- La3YO6 in No. 148, O self-interstitial: r²SCAN with HSE06 band edges charge-state transition level (0/2−) referenced to the VBM 1.99 eV, charge-state transition level (0/2−) under the CBM 3.39 eV
- CdSiAsP in No. 24, Li at the Cd position: DD-RSH-CAM (remark: further charges may be stable) charge-state transition level (+/−) referenced to the VBM 0.07 eV, charge-state transition level (+/−) under the CBM 1.78 eV
- 2H-MoS2, S-on-Mo antisite defect: DD-RSH-CAM (remark: The perfect crystal gains by a distortion that a defect or a carrier set off in another calculation, so it is probably unstable at 0 K, and these numbers are for the undistorted form) acceptor ionization energy (0/−) 0.79 eV, charge-state transition level (0/−) under the CBM 0.60 eV
- BaCu2GeSe4 in No. 152, Cr at the Cu position: HSE06 charge-state transition level (+/0) referenced to the VBM 0.70 eV, donor ionization energy (+/0) 0.97 eV